r2SCAN+rVV10 gives orthorhombic RbMgAlS<sub>3</sub> in C222<sub>1</sub> a magnetic moment of 0.00 μB per formula unit.
GGA-PBEsol gives tetragonal KBaRuH<sub>7</sub> in P-42<sub>1</sub>m a magnetic moment per formula unit of 0.00 μB.
r2SCAN-L gives A15 Cr<sub>3</sub>Ga in Pm-3n a magnetic moment of 0.00 μB per formula unit.
GGA-PBEsol gives rock salt FeO (remark: other calculations of this phase find no net moment) a net magnetic moment of 3.95 μB per formula unit.
r²SCAN predicts that monoclinic ZnAl<sub>2</sub>B<sub>2</sub>ON<sub>4</sub> in P2<sub>1</sub> has a magnetic moment per formula unit of 0.00 μB.
r²SCAN predicts that orthorhombic Co<sub>2</sub>NiPtAl<sub>4</sub> in Pmm2 (remark: another spin order may be lower) has a net magnetic moment of 1.95 μB/formula unit.
r2SCAN+rVV10 predicts that monoclinic K<sub>2</sub>PbPuS<sub>4</sub> in P2/m has a total magnetic moment of 0.00 μB/formula unit.
r²SCAN predicts that orthorhombic LaNiCd in Cmcm has a net moment per formula unit of 0.00 μB.
r2SCANh predicts that Magnéli phase V<sub>5</sub>O<sub>9</sub> has a net magnetic moment of 7.0 μB/formula unit.
r2SCANh predicts that rhombohedral LuBi<sub>7</sub>Ge<sub>6</sub>O<sub>24</sub> in R3 has a total moment μ<sub>tot</sub> of 0.00 μB per formula unit.
r²SCAN gives WMoRuCo3 in R3m (remark: another spin order may be lower) a magnetic moment of 5.35 μB/formula unit.
r²SCAN gives monoclinic Sr<sub>8</sub>InSn<sub>2</sub> in C2/m a total spin moment of 0.66 μB per formula unit.
r²SCAN gives EuAg4Sb2 in R-3m a magnetic moment of 6.94 μB per formula unit.
r²SCAN gives trigonal PdSi<sub>6</sub> in P3m1 a total moment μ<sub>tot</sub> of 0.00 μB per formula unit.
r2SCAN+rVV10 gives monoclinic Pb<sub>8</sub>Sn<sub>7</sub>WTe<sub>16</sub> in Cm (remark: the magnetic order is undecided) a net moment per formula unit of 3.96 μB.
HSEsol predicts that orthorhombic AlP in Cmc2<sub>1</sub> has a magnetic moment of 0.00 μB per formula unit.
PBE+U predicts that orthorhombic CsNi<sub>2</sub>F<sub>5</sub> in Imma has a total moment μ<sub>tot</sub> of 0.00 μB per formula unit.
r²SCAN predicts that rhombohedral Bi<sub>2</sub>CoFeO<sub>6</sub> in R3 has a total spin moment of 0.00 μB per formula unit.
r2SCAN+rVV10 gives PbIn4Te3 in I4/mcm a net magnetic moment of 0.00 μB/formula unit.
r2SCAN+rVV10 gives cubic Cs<sub>3</sub>SbS<sub>3</sub> in P2<sub>1</sub>3 a total spin moment of 0.00 μB per formula unit.
PBEsol+SOC gives tetragonal Sc<sub>2</sub>CrNi<sub>9</sub> in P4/mmm (remark: another spin order may be lower) a net moment per formula unit of 0.86 μB.
rev-vdW-DF2 predicts that orthorhombic NbOBr<sub>2</sub>F in Imm2 has a total moment μ<sub>tot</sub> of 0.00 μB per formula unit.
r²SCAN predicts that cubic Sc<sub>3</sub>TaRu<sub>4</sub> in Im-3m has a total magnetic moment of 0.00 μB/formula unit.
HSE predicts that monoclinic NaV<sub>2</sub>O<sub>4</sub> in C2/c has a total magnetic moment per formula unit of 3.00 μB.
r²SCAN predicts that tetragonal ZnSiP<sub>2</sub> in P-4m2 has a net magnetic moment per f.u. of 0.00 μB.
r2SCAN+U gives tetragonal BaCrO<sub>4</sub> in I4<sub>1</sub>/amd a total magnetic moment of 0.00 μB/formula unit.
HSE gives tetragonal LuNi<sub>2</sub>B<sub>2</sub>C in I4/mmm a magnetic moment of 0.38 μB per formula unit.
vdW-DF-cx predicts that half-Heusler MnNiSb in F-43m has a net moment per formula unit of 4.00 μB.
r²SCAN predicts that tetragonal Ce<sub>2</sub>Ni<sub>3</sub>CuSi<sub>4</sub> in P-4m2 has a total magnetic moment of 0.00 μB/formula unit.
AM05 predicts that orthorhombic MnOs<sub>6</sub>Al<sub>5</sub> in Cmmm (remark: another spin order may be lower) has a net magnetic moment of 2.18 μB/formula unit.
r²SCAN gives Hf3TiFe4 in P4/mmm a net moment of 0.00 μB/formula unit.
GGA-PBE gives Y3Cu7S8 in P3m1 a magnetic moment per formula unit of 0.00 μB.